DFT results

α-SrCN$_2$, Sr$_{i}$ center | r2SCAN with HSE06 band edges (remark: further charges may be stable) | (+2/+1) level relative to the valence band maximum: 3.09 eV | (+2/+1) level's depth below the conduction band minimum: 1.74 eV | (+1/0) level relative to the valence band maximum: 3.38 eV | donor ionization energy (+1/0): 1.46 eV
tetragonal Sr$_2$MgMoO$_6$, V$_{Mo}$ center | r2SCAN with HSE06 band edges (remark: further charges may be stable) | (+4/+3) level relative to the valence band maximum: 0.45 eV | (+4/+3) level's depth below the conduction band minimum: 3.09 eV | (+3/+2) level relative to the valence band maximum: 1.35 eV | (+3/+2) level's depth below the conduction band minimum: 2.19 eV | (+2/-2) level relative to the valence band maximum: 2.00 eV | (+2/-2) level's depth below the conduction band minimum: 1.54 eV
tetragonal Ga$_2$SiS [I-42d, No. 122], F$_{S}$ center | r2SCAN with HSE06 band edges | (+1/-1) level relative to the valence band maximum: 1.03 eV | (+1/-1) level's depth below the conduction band minimum: 1.08 eV
monoclinic Sr$_2$VN$_3$ [C2/c, No. 15], S$_{N}$ center, crystallographic site 8f, atomic coordinates (0.22, 0.34, 0.37) | DD-RSH-CAM (remark: further charges may be stable) | (+1/0) level relative to the valence band maximum: 1.75 eV
cubic Cu$_2$O [Pn-3m, No. 224], Mg$_{Cu}$–V$_{O}$ | HSE (remark: Mg_Cu–v_O(+1) has rearranged away from the named sites; Mg_Cu–v_O(0) has rearranged away from the named sites) | (+1/0) level relative to the valence band maximum: 1.42 eV | donor ionization energy (+1/0): 0.61 eV
monoclinic BaAlF$_5$ [P2$_1$/c, No. 14], V$_{F}$ center, site multiplicity 4, Wyckoff letter e, coordinates 0.43 0.62 0.45 | HSE | (+1/0) level relative to the valence band maximum: 7.50 eV | donor ionization energy (+1/0): 2.18 eV | acceptor ionization energy (0/-1): 8.15 eV | (0/-1) level's depth below the conduction band minimum: 1.53 eV
ReO3-type AlF$_3$, V$_{F}$ center | HSE (remark: The perfect crystal gains by a distortion that a defect or a carrier set off in another calculation, so it is probably unstable at 0 K, and these numbers are for the undistorted form) | (+1/0) level relative to the valence band maximum: 7.07 eV | donor ionization energy (+1/0): 3.04 eV | acceptor ionization energy (0/-1): 7.56 eV | (0/-1) level's depth below the conduction band minimum: 2.56 eV
orthorhombic Lu$_2$WO$_6$ [P2$_1$2$_1$2$_1$, No. 19], Lu$_{i}$ center | r2SCAN with HSE06 band edges (remark: further charges may be stable) | (+3/+2) level relative to the valence band maximum: 3.69 eV | (+2/+1) level relative to the valence band maximum: 4.03 eV
tetragonal AgCd$_2$GaS$_4$ [I-42m, No. 121], V$_{S}$ center | r2SCAN with HSE06 band edges | (+2/0) level relative to the valence band maximum: 0.93 eV | (+2/0) level's depth below the conduction band minimum: 1.17 eV
low quartz (SiO$_2$), Ge$_{Si}$–Sn$_{Si}$ | PBE0 | acceptor ionization energy (0/-1): 6.48 eV
monoclinic La$_4$N$_2$Se$_3$ [C2/c, No. 15], Mg$_{La}$ center, crystallographic site 8f, atomic coordinates (0.16, 0.42, 0.57) | r2SCAN+rVV10 with HSE06 band edges | (+3/+2) level relative to the valence band maximum: 0.61 eV | (+3/+2) level's depth below the conduction band minimum: 1.78 eV
orthorhombic perovskite LaScO$_3$, Mg$_{Sc}$ center | HSE | (+1/-1) level relative to the valence band maximum: 0.67 eV | (+1/-1) level's depth below the conduction band minimum: 5.17 eV